DFT results

- NaLi₇HfO₆ (P1, No. 1): DFT (PBE) cell volume V (15 atoms) 146.1 Å³
- Ca₃NbO₄ (P2/c, No. 13): DFT (r2SCAN) unit cell volume (16 atoms) 202.4 Å³
- UAsSe (P4/nmm): MACE-MPA-0 (machine-learned potential) volume of the conventional unit cell (Z = 2) 131.0 Å³, volume per atom 21.84 Å³
- TiCo₅ (F4̄3m, No. 216): DFT (PBEsol) (remark: doubtful) cell volume V 273.3 Å³, number of atoms in the cell 24, volume per atom 11.39 Å³
- Ti₃Ta₂Mo (P1̄, No. 2): DFT (r2SCAN) conventional cell volume (12 atoms) 204.7 Å³
- Pt3O8 (R-3): PET-OMAD-S (machine-learned potential) volume of the conventional unit cell (hexagonal axes, Z = 3) 345.5 Å³
- CaYIO6 (P-31c): DFT (r2SCAN) cell volume 252.7 Å³, number of formula units Z 2
- Ga₃PAs₂ (C222₁, No. 20): DFT (PBEsol) cell volume V (Z = 4) 522.1 Å³, volume per atom 21.76 Å³
- 10H-ZnS (P63mc): MACE-MPA-0 (machine-learned potential) unit-cell volume (Z = 10) 404.4 Å³
- NaCa₂N (P3̄m1, No. 164): DFT (r2SCAN) volume of the unit cell (4 atoms) 107.4 Å³
- ordered GaSe₀.₅S₀.₅ (R3m, No. 160): PBE+D3(BJ) conventional cell volume (hexagonal axes, 12 atoms) 275.1 Å³
- Tl4Nb2S11 (P-1): DFT (LDA) cell volume 792.9 Å³, number of atoms in the cell 34, volume per atom 23.32 Å³